DFT results

With r²SCAN, we obtain for BiCdBF10 in No. 14 a hole effective mass along the b axis of 19 m_0 and a hole effective mass along the c axis of 21 m_0.
With r²SCAN, we obtain for chalcopyrite GaAs0.5P0.5 a Raman shift of the strongest line of 264 1/cm, an area fraction of the most intense Raman line in per cent of 25, a Raman efficiency of the strongest peak of 610 ×10⁻⁹ per cm per sr, a total Raman scattering efficiency S of 2400 ×10⁻⁹ per cm per sr and an isotropic average of the electronic dielectric tensor of 10.34.
Calculations on copper selenophosphate (Cu3PSe4) in No. 121 (at a temperature of 300 K) with r²SCAN yield a third-order force as a percentage of the second-order force for classical thermal displacements of 24, a percent of heat-carrying phonon scattering due to four-phonon processes of 17 and a percentage of κ_lat carried by phonon coherences of 4.
Calculations on PtLa3Sr in No. 11 with r²SCAN yield an energy above hull (E_hull) of 86 meV per atom, a cohesive energy of the solid of 4.33 eV atom⁻¹, a D_calc of 6.14 g/cm³ and a DFT+SOC formation energy of -0.469 eV atom⁻¹.
With r2SCAN+rVV10, we obtain for Sn2Sr3As4 in No. 15 an average volume of strontium atoms by Bader partitioning of 20.9 Å^3, an average volume of tin atoms by Bader partitioning of 26.6 Å^3 and an average volume of arsenic atoms by Bader partitioning of 39.3 Å^3.
With r2SCAN+rVV10, we obtain for a-Si:H (24 at.% H, 2.129 g/cm3) (remark: a learned potential made the glass) a tensile modulus of 89.460 GPa, a mean coordination number of 4.000, a mean bond distance of 2.348 Å, a formation energy per atom of 0.228 eV atom⁻¹ and a pressure (−Tr(σ)/3) of 1.209 GPa.
With HSE06 + SOC, we obtain for holes in Pb3Mg3(TeO6)(PO4)2 in P321 a Seebeck coefficient S at T = 900 K and doping concentration 1e+18 cm⁻³ of 767 μV/K, a Seebeck coefficient S at T = 900 K and doping concentration 1e+19 cm⁻³ of 569 μV/K, a Seebeck coefficient S at T = 900 K and doping concentration 1e+20 cm⁻³ of 371 μV/K and a Seebeck coefficient S at T = 900 K and doping concentration 1e+21 cm⁻³ of 178 μV/K.
With r²SCAN, we obtain for AlZnRh2Ca2 in No. 72 an imaginary part of the interband dielectric function at 3 eV of 8.9 and an imaginary part of the interband dielectric function at 5 eV of 3.3.